Simulation summary

r2SCAN with HSE06 band edges gives a H interstitial defect in monoclinic SrAl4O7 (space group C2/c) (Δμ at the growth limit of lowest defect ΔH_f) a formation energy with Fermi level at valence band top (charge +1) of -1.66 eV, a formation energy with Fermi level at valence band top (charge 0) of 3.02 eV and a formation energy with Fermi level at valence band top (charge -1) of 6.05 eV. r²SCAN predicts that D011 NiAl3 has a plasma frequency of 4.91 eV, a rms Fermi velocity of 6.99 ×10⁵ m/s, a resistivity times mean free path of 15.5 ×10⁻¹⁶ Ω m², a lowest plasma frequency of 4.66 eV, a highest plasma frequency of 5.30 eV and a resistivity times mean free path along best axis of 13.1 ×10⁻¹⁶ Ω m². r²SCAN predicts that tetragonal LaPd2SbAs (space group P4/nmm) has a mean Bader charge (La) of 1.63 e, a mean Bader charge (Pd) of -0.56 e, a mean Bader charge (Sb) of -0.15 e and a mean Bader charge (As) of -0.37 e. r²SCAN gives cubic ReTeS (space group F-43m) (at T = 600 K) a lattice thermal conductivity of 6.2 W/(m K), an isotopically pure lattice thermal conductivity of 6.3 W/(m K), a lattice thermal conductivity in 100 nm grains of 3.7 W/(m K), a lattice thermal diffusivity of 3.3 mm²/s, an isochoric heat capacity of 1.86 MJ/(m³ K) and a heat capacity weighted anharmonic linewidth percent of frequency of 0.70.